Computed values

Formula, Symmetry, System, expt., Theory, Remark, Result
double perovskite Ba2YSbO6, Fm-3m, Y vacancy, -, r²SCAN with HSE06 band edges, -, (-3/-2) thermodynamic transition level below the conduction band edge 4.46 eV
cubic indium(III) phosphide, F-43m, sulfur-on-phosphorus substitution, "InP (F-43m): defect level below the conduction band = 7 meV (for S, donor)", HSE06 hybrid DFT, further charges may be stable, donor ionization energy (0/+1) 0.00 eV
double perovskite Ba2TmNbO6, -, nitrogen-on-oxygen substitution, -, r²SCAN with HSE06 band edges, further charges may be stable; 4f levels left out, (+2/+3) thermodynamic transition level below the conduction band edge 3.68 eV; (0/+2) thermodynamic transition level above the valence band edge 1.57 eV; (0/+2) thermodynamic transition level below the conduction band edge 2.92 eV; acceptor ionization energy (-1/0) 1.74 eV; (-1/0) thermodynamic transition level below the conduction band edge 2.76 eV
L-SbOF, Pnma, S on F's site, -, r²SCAN+rVV10 with HSE06 band edges, further charges may be stable, (+1/+3) thermodynamic transition level below the conduction band edge 3.71 eV; acceptor ionization energy (-1/0) 1.28 eV; (-1/0) thermodynamic transition level below the conduction band edge 2.91 eV
Ba4Bi2O, I4mm, interstitial H, -, r²SCAN+rVV10 with HSE06 band edges, -, (-1/+1) thermodynamic transition level below the conduction band edge 0.75 eV
alpha-NaFeO2-type SrHfN2, -, nitrogen self-interstitial, -, r²SCAN with HSE06 band edges, further charges may be stable, (+2/+3) thermodynamic transition level below the conduction band edge 1.10 eV; (+1/+2) thermodynamic transition level above the valence band edge 0.34 eV; (+1/+2) thermodynamic transition level below the conduction band edge 0.85 eV; (-1/+1) thermodynamic transition level above the valence band edge 0.89 eV
Ag2CdSiSe4, I-42m, F on Se's site, -, r²SCAN+rVV10 with HSE06 band edges, -, donor ionization energy (0/+1) 0.02 eV
Y2ZnS4, Pnma, zinc monovacancy, -, HSE06 hybrid DFT, -, (+2/+4) thermodynamic transition level below the conduction band edge 3.16 eV; (0/+2) thermodynamic transition level above the valence band edge 0.86 eV; (0/+2) thermodynamic transition level below the conduction band edge 2.52 eV; (-2/0) thermodynamic transition level above the valence band edge 1.01 eV; (-2/0) thermodynamic transition level below the conduction band edge 2.37 eV
carborundum, P3m1, "nitrogen-on-carbon substitution, at (0, 0, 0.55), Wyckoff 1a", "SiC (4H, P63mc): defect level below the conduction band = 87 meV (single crystal, for N, donor, cubic site, thermal activation energy, Hall effect)", r²SCAN with HSE06 band edges, -, donor ionization energy (0/+1) 0.05 eV
barium aluminum niobate, Fm-3m, aluminum monovacancy, -, HSE06 hybrid DFT, further charges may be stable, (+1/+2) thermodynamic transition level below the conduction band edge 3.60 eV; (-3/+1) thermodynamic transition level above the valence band edge 0.97 eV; (-3/+1) thermodynamic transition level below the conduction band edge 3.51 eV
GaTeCl, Pnnm, tellurium-on-gallium antisite, -, HSE06 hybrid DFT, -, (-1/0) thermodynamic transition level below the conduction band edge 1.23 eV; (-2/-1) thermodynamic transition level above the valence band edge 2.16 eV; (-2/-1) thermodynamic transition level below the conduction band edge 0.87 eV; (-3/-2) thermodynamic transition level above the valence band edge 2.75 eV; (-3/-2) thermodynamic transition level below the conduction band edge 0.28 eV
MgGe2O5, P-1, "N on O's site, site 2i at 0.41 0.2 0.0", -, r²SCAN with HSE06 band edges, -, (+2/+3) thermodynamic transition level below the conduction band edge 3.92 eV; (+1/+2) thermodynamic transition level above the valence band edge 0.98 eV; (+1/+2) thermodynamic transition level below the conduction band edge 3.68 eV; (0/+1) thermodynamic transition level above the valence band edge 1.73 eV; donor ionization energy (0/+1) 2.93 eV
Ba2InGaO5, Imma, Mg on In's site, -, r²SCAN with HSE06 band edges, further charges may be stable, (-1/0) thermodynamic transition level below the conduction band edge 2.39 eV
Te2SO7, Pmn21, oxygen self-interstitial, -, r²SCAN+rVV10 with HSE06 band edges, "The perfect crystal gains by a distortion that a defect or a carrier set off in another calculation, so it is probably unstable at 0 K, and these numbers are for the undistorted form", (+1/+2) thermodynamic transition level below the conduction band edge 3.79 eV; (0/+1) thermodynamic transition level above the valence band edge 1.09 eV; donor ionization energy (0/+1) 3.36 eV; (-2/0) thermodynamic transition level above the valence band edge 1.66 eV; (-2/0) thermodynamic transition level below the conduction band edge 2.79 eV
Bi3(TeO6)(BO3), P63, cobalt-on-tellurium substitution, -, r²SCAN with HSE06 band edges, further charges may be stable, (+2/+3) thermodynamic transition level below the conduction band edge 3.83 eV; (+1/+2) thermodynamic transition level above the valence band edge 0.55 eV; (+1/+2) thermodynamic transition level below the conduction band edge 3.48 eV; (-1/+1) thermodynamic transition level above the valence band edge 0.84 eV; (-1/+1) thermodynamic transition level below the conduction band edge 3.19 eV
Pb3ZrTi2O9, Cm, Nb on Zr's site, -, r²SCAN with HSE06 band edges, -, donor ionization energy (0/+1) 0.62 eV